With DFT (r2SCAN), we obtain for copper (Cu) a unit cell volume (4 atoms) of 45.79 Å³.

Calculations on Ni2Ge3O8 (C2/m, monoclinic) with DFT (r2SCAN) yield a unit cell volume (26 atoms) of 264.1 Å³.

Calculations on Rb4CdP2 (R-3m, rhombohedral) with DFT (PBEsol) yield a unit cell volume (hexagonal axes, 21 atoms) of 821.5 Å³ and a volume per atom of 39.12 Å³.

With DFT (r2SCAN), we obtain for HgP2 (P63/mmc, hexagonal) (remark: doubtful: it relaxed to a cell whose proportions differ from the given one's by over 8%) a unit cell volume (6 atoms) of 141.7 Å³.

With r²SCAN+rVV10, we obtain for Cs2YGaCl6 (P21/c, monoclinic) a unit cell volume of 650.2 Å³, a number of atoms in the cell of 20 and a volume per atom of 32.51 Å³.

Calculations on tetragonal gadolinium orthoniobate with DFT (r2SCAN) yield a unit cell volume (24 atoms) of 306.9 Å³ and a volume per atom of 12.79 Å³.

With DFT (r2SCAN), we obtain for LiCa2Al (Fm-3m, cubic) a unit cell volume (16 atoms) of 442.1 Å³.

Calculations on CdMoF6 (P63/mmc, hexagonal) with PET-OMat-S (machine-learned potential) yield a unit cell volume of 264.1 Å³ and a number of atoms in the cell of 16.

With DFT (r2SCAN), we obtain for TaMn3 (P3m1) a unit cell volume (12 atoms) of 168.4 Å³.

With hybrid DFT (HSE06), we obtain for RuBi2 (Fm-3m, cubic) a unit cell volume (Z = 4) of 287.0 Å³.

With hybrid DFT (HSE06), we obtain for Au2SnSb (R-3m, rhombohedral) a unit cell volume (hexagonal axes, Z = 3) of 277.1 Å³.

Calculations on Mn2AlGe (I4/mmm, tetragonal) with DFT (r2SCAN) yield a unit cell volume of 110.6 Å³, a number of formula units Z of 2 and a volume per atom of 13.83 Å³.

Calculations on Ni2Pt (Cmcm) with DFT (r2SCAN) yield a unit cell volume of 147.5 Å³ and a number of formula units Z of 4.

With DFT (r2SCAN), we obtain for Sc8Zr2In (C2/m, monoclinic) a unit cell volume of 528.4 Å³, a number of formula units Z of 2 and a volume per atom of 24.02 Å³.

Calculations on BaAu2O2 (I41/amd, tetragonal) with MACE-MPA-0 (machine-learned potential) yield a unit cell volume (20 atoms) of 386.4 Å³.

Calculations on Ca2CoSi (P4/nmm, tetragonal) with DFT (r2SCAN) yield a unit cell volume (8 atoms) of 196.5 Å³ and a volume per atom of 24.56 Å³.